{"formula": "Pd2SbTe", "sg": "P-6m2, #187", "xc": "r2SCAN", "D_calc [g/cm³]": 9.03, "signed distance to the hull of all other phases (positive above) [meV/atom]": 7, "energy of cohesion [eV per atom]": 3.65, "total DOS at the Fermi energy [per eV per atom]": 0.49}
{"formula": "Bi2PbMg4Rb", "sg": "P4/mmm, #123", "xc": "r²SCAN+rVV10", "D_calc [g/cm³]": 5.47, "signed distance to the hull of all other phases (positive above) [meV/atom]": 33, "energy of cohesion [eV per atom]": 2.40, "total DOS at the Fermi energy [per eV per atom]": 0.34}
{"formula": "Bi2Ca2Ba", "sg": "P-3m1, #164", "xc": "r²SCAN+rVV10", "highest Γ-point phonon frequency without LO–TO splitting [cm-1]": 176, "position of the strongest IR band [cm-1]": 159, "fraction of the total IR intensity in the strongest line [%]": 50, "maximum IR mode intensity [km/mol per formula unit]": 397, "volume-normalized sum of all IR mode intensities [km/mol per Å³]": 3.98}
{"formula": "calcite (CaCO3)", "xc": "HSE06", "calculated bandgap [eV]": 7.10}
{"formula": "ThCoSn", "sg": "P-62m", "xc": "r²SCAN+rVV10", "formation energy per atom [eV per atom]": -0.46}
{"formula": "fcc Ca", "case": "under an applied pressure of 2 GPa", "expt.": "Ca (Fm-3m) at ambient pressure: resistivity = 3.42 μΩ cm (under normal conditions)", "xc": "PBEsol", "remark": "doubtful", "intrinsic resistivity at 300 K [μΩ cm]": 16.6}
{"formula": "TiZrSr2O6", "sg": "P4/mmm, #123", "case": "1/1 SL", "xc": "PBE", "remark": "doubtful", "electron effective mass m* [m_0]": 0.70}
{"formula": "Au3CsSe2", "sg": "P-3m1, #164", "xc": "r²SCAN+rVV10", "D_calc [g/cm³]": 8.33, "signed distance to the hull of all other phases (positive above) [meV/atom]": -1, "energy of cohesion [eV per atom]": 3.41}